Calculated properties

Calculations on trigonal yttrium oxyselenide [P3̄m1, No. 164] with a search for surface states (r²SCAN) yield a calculated extension of empty surface states into the gap from the conduction band edge of 0.00 eV, a calculated band gap narrowing due to occupied surface states of 0.17 eV and a calculated combined extension of occupied and unoccupied surface states into the gap of 0.17 eV.